## Ca8NiAu2 (C2/m)
DFT-r2SCAN results
elastic constant C46: 5.5 GPa

## GaB3P2Sb2 (No. 38)
DFT-HSE06 results
remark: doubtful: it includes the strain energy of another functional's geometry
formation energy per atom: 0.15 eV/atom

## sulvanite Cu3VS4 (P-43m)
DFT-r2SCAN results
phonon cut-off frequency ν_max: 461 cm⁻¹
zone-center wavenumber νLO of the highest longitudinal mode: 459 cm⁻¹
arithmetic mean of the phonon frequencies: 236 cm⁻¹
Debye temperature from the first moment of the phonon density of states: 453 K
largest phonon band gap: 83 cm⁻¹
zero-point vibrational energy: 43.9 meV/atom

## Ba2Pd2Zn15 (No. 166)
DFT-r2SCAN results
bare Drude plasma energy: 3.73 eV
lowest unscreened intraband plasma energy over electric-field directions: 3.05 eV
first (lowest) plasmon energy: 11.63 eV
plasmonic quality factor −ε1/ε2 at 633 nm: 0.57
total solar absorptance of an opaque surface: 28 %
visible light transmittance of a 10 nm film: 21 %